Computed values

orthorhombic SrCrSn$_{2}$F$_{8}$ [Pmmm, #47] by r²SCAN+U -> energy above hull 163 meV/atom, density 4.76 g/cm³, formation energy with spin-orbit coupling -2.827 eV/atom
orthorhombic KSb$_{3}$O$_{4}$Br$_{2}$ [Amm2, #38] by r²SCAN -> energy above hull 54 meV/atom, cohesive energy 3.65 eV/atom, density 5.32 g/cm³, formation energy with spin-orbit coupling -1.386 eV/atom
monoclinic CsLiSeO$_{3}$·2H$_{2}$O [Cm, #8] by r²SCAN -> energy above hull 0.0 meV/atom, cohesive energy 3.72 eV/atom, density 3.15 g/cm³
monoclinic Ba$_{2}$NpNbO$_{6}$ [C2/m, #12] by r²SCAN+U -> energy above hull 25 meV/atom, density 7.34 g/cm³
hexagonal SrCaP$_{2}$ [P$\bar{6}$2m, #189] by r²SCAN+rVV10 -> energy above hull 0.0 meV/atom, cohesive energy 4.09 eV/atom, density 3.03 g/cm³
triclinic TlPbTiBr$_{6}$ [P1, #1] by r²SCAN+U+rVV10 -> energy above hull 23 meV/atom, density 5.68 g/cm³, formation energy with spin-orbit coupling -1.135 eV/atom
triclinic Ca$_{4}$HfN$_{4}$ [P$\bar{1}$, #2] by r²SCAN -> energy above hull 0.0 meV/atom, cohesive energy 5.11 eV/atom, density 4.34 g/cm³, formation energy with spin-orbit coupling -1.353 eV/atom
tetragonal BaScS$_{2}$F [P4/mmm, #123] by r²SCAN -> energy above hull 0.0 meV/atom, cohesive energy 5.47 eV/atom, density 4.07 g/cm³
monoclinic BaSr$_{2}$Al$_{2}$As$_{4}$ [C2/m, #12] by r²SCAN+rVV10 -> energy above hull 112 meV/atom, cohesive energy 3.94 eV/atom, density 4.22 g/cm³
triclinic V$_{2}$O$_{3}$F$_{3}$ [P1, #1] by r²SCAN+U -> energy above hull 13 meV/atom, density 3.46 g/cm³
monoclinic NaSr$_{2}$NpTe$_{4}$ [P2/m, #10] by r²SCAN+rVV10 -> energy above hull 30 meV/atom, cohesive energy 4.15 eV/atom, density 5.66 g/cm³, formation energy with spin-orbit coupling -1.624 eV/atom
monoclinic BaV$_{2}$TeO$_{8}$ [P2$_{1}$/c, #14] by r²SCAN -> energy above hull 3 meV/atom, cohesive energy 5.43 eV/atom, density 4.55 g/cm³, formation energy with spin-orbit coupling -2.397 eV/atom
rhombohedral ScIn$_{3}$S$_{6}$ [R3, #146] by r²SCAN -> energy above hull 38 meV/atom, cohesive energy 3.98 eV/atom, density 4.38 g/cm³
PbHo2S4 [Pnma] by r²SCAN (remark: 4f levels left out) -> energy above hull 0.0 meV/atom, density 6.48 g/cm³, formation energy with spin-orbit coupling -1.876 eV/atom
Sc2In4O9 [P-3c1] by r²SCAN -> energy above hull 41 meV/atom, cohesive energy 5.36 eV/atom, density 6.18 g/cm³
triclinic Na$_{6}$PdF$_{12}$ [P$\bar{1}$, #2] by r²SCAN -> energy above hull 30 meV/atom, cohesive energy 3.40 eV/atom, density 3.08 g/cm³